Computed values

r2SCAN+rVV10 gives BiAgLi2I6 (space group C2) a density of 5.10 g/cm3 and a cohesive energy of 2.54 eV per atom.
rev-vdW-DF2 gives PbGe3Se4 (space group Pm) a density of 6.18 g/cm3 and a decomposition energy ΔEd (compound minus competing phases) of 31 meV per atom.